BAl2P2As (space group P3m1, #156) was studied in MVS, where its hole mass (harmonic mean over directions) equals 0.359 m_e.
Electrons in LuWO4Cl (space group P-1) was studied in HSE06 + spin-orbit coupling, where its highest power factor over relaxation time (300 K) equals 5.3 ×10¹⁰ W/(m K² s), its highest power factor over relaxation time (600 K) equals 13 ×10¹⁰ W/(m K² s) and its highest power factor over relaxation time (900 K) equals 18 ×10¹⁰ W/(m K² s).
CoGe2 (space group I4/mcm, #140) was studied in DFT (PBEsol), where its formation energy equals -0.22 eV per atom.
YAlSe3 (space group Pm) was studied in r2SCAN+rVV10, where its highest phonon frequency equals 426 cm-1, its highest longitudinal phonon frequency at gamma equals 426 cm-1, its mean phonon frequency equals 176 cm-1, its Debye temperature of the mean phonon frequency equals 338 K, its widest phonon gap equals 67 cm-1 and its zero point energy equals 32.8 meV/atom.
AmGd3S6 (space group P21/m, #11) was studied in r2SCAN meta-GGA, where its site moments (Am) equals 5.94 μB.
Within r2SCAN meta-GGA, a random solid solution of Cu2Zn0.25Co0.75GeS4 (space group I-42m, #121) is found to have a volume of 18.2 Å³ per atom.
Within r2SCAN meta-GGA, Ca2Ba3Ge2N6 (space group C2/c, #15) is found to have an electron mass (at 5° from the normal to the ab plane) of 0.36 m_e, an electron mass (at 5° from a) of 0.42 m_e and an electron mass (along b) of 0.44 m_e.
Within r2SCAN meta-GGA, IrFeSc (space group Imma, #74) is found to have a field gradient Vzz (Sc) of -0.21 ×10²¹ V/m², a field gradient's asymmetry (Sc) of 0.94, a quadrupole coupling size (Sc) of 1.11 MHz, a highest NQR line (Sc) of 0.216 MHz, a field gradient Vzz (Fe) of -5.51 ×10²¹ V/m² and a field gradient's asymmetry (Fe) of 0.15.
Within r2SCAN meta-GGA, Sc10Ge3Sb3 (space group P-62m, #189) is found to have an interband ε2 (3 eV) of 12 and an interband ε2 (5 eV) of 11.
K2FeSe2 (space group Ibam) was studied in HSE06 hybrid DFT, where its calculated band gap equals 1.84 eV.
InTiHf4 (space group C2/m, #12) was studied in r2SCAN meta-GGA, where its field gradient Vzz (Ti) equals -4.75 ×10²¹ V/m², its field gradient's asymmetry (Ti) equals 0.68, its quadrupole coupling size (Ti) equals 28.4 MHz, its highest NQR line (Ti) equals 5.78 MHz, its field gradient Vzz (In) equals 2.88 ×10²¹ V/m² and its field gradient's asymmetry (In) equals 0.85.
Within r2SCAN+U, Fe6Ba2O11 (space group P-6, #174) is found to have a bulk modulus of 76 GPa.
Within r2SCAN meta-GGA, Be3(PO4)2·2H2O (space group C2/c, #15) is found to have a gap slope with pressure of 109 meV/GPa, a calculated gap slope with log volume of -5.43 eV, a calculated least direct gap slope with log volume of -5.43 eV and a hydrostatic bulk modulus of 49.8 GPa.
C7H8O (space group P21) was studied in r2SCAN+rVV10, where its gap slope with pressure equals -134 meV/GPa, its calculated gap slope with log volume equals 1.42 eV, its calculated least direct gap slope with log volume equals 1.26 eV and its hydrostatic bulk modulus equals 10.5 GPa.
sinoite (Si2ON2) was studied in r2SCAN meta-GGA, where its specific heat at 300 K equals 0.679 J/(g K).
Within HSE06 hybrid DFT, Cs4H5Se3O16As (space group P21, #4) is found to have a calculated band gap of 5.85 eV.
Within r2SCAN+rVV10, K2Sm2NpSe6 (space group C2/m) is found to have a nearest neighbours (Np–Se) of 2.83 Å, a nearest neighbours (Sm–Se) of 2.92 Å and a nearest neighbours (K–Se) of 3.30 Å.
VLaCa2N4 (space group Pmn21, #31) was studied in r2SCAN shifted to the HSE06 gap, where its onset of direct absorption at 1 per μm equals 3.16 eV, its calculated onset above band gap equals 0.39 eV, its onset of direct absorption at 10 per μm equals 3.51 eV, its direct absorption at 589 nm equals 0.00 per μm and its efficiency of an ideal solar cell 0.5 μm thick by direct absorption equals 2.8 %.
Within r2SCAN+rVV10, Cs2As6Te (space group P1) is found to have a share of the equilibrium shape on its main form of face of 17 %, a flatness of the equilibrium shape of 1.05, an elongation of the equilibrium shape of 1.05 and a sphericity of the equilibrium shape of 0.94.
Within HSE06 hybrid DFT, FeY6Si2S14 (space group P3, #143) is found to have a calculated least direct gap of 2.82 eV.
ScTi2Cr3 (space group P4/mmm) was studied in SevenNet-l3i5 (machine-learned potential) (remark: not the ground state), where its elastic constant C44 equals 2.12 GPa and its Poisson's ratio (Hill average) equals 0.461.
Within DFT (PBEsol), GaAuZr (space group F-43m, #216) is found to have a formation energy of -0.59 eV per atom.
A neutral vacancy on the Ti sublattice (V_Ti) in CuWTi2 (space group P4/mmm, #123) (32-atom cell) was studied in r2SCAN meta-GGA, where its largest shift of a host atom equals 0.071 Å.
Within r2SCAN meta-GGA, Tl2SnO3 (space group Pnma) is found to have a distance to the next valence band of 0.00 eV.